Simulation summary

compound, symmetry, method, result
monoclinic Rb2C6O4Br2·2H2O, P21/c, r²SCAN+rVV10 shifted to the HSE06 gap, 589 nm refractive index along an indicatrix axis inclined at 25° to a 1.73; index of refraction for b-polarized light (589 nm) 1.89; refractive index at 589 nm at 15° to the c axis 2.32
trigonal Al4 Cu2 Ir1 Pt1, P3m1, r²SCAN+SOC, enthalpy of formation -0.65 eV per atom